compound  space group  theory  result
Br3Ge  R-3  r2SCAN+D3(BJ)  volume of the unit cell (hexagonal axes, 24 atoms) 835.6 Å³
CrRb2Se3  Cmcm  r²SCAN  volume of the unit cell 749.8 Å³; number of formula units Z 4; volume per atom 31.24 Å³
Br3Ca3P  Pm-3m  PBEsol  volume of the unit cell (7 atoms) 195.5 Å³; volume per atom 27.93 Å³
S2SeSn3  P-3m1  r²SCAN  volume of the unit cell (6 atoms) 151.5 Å³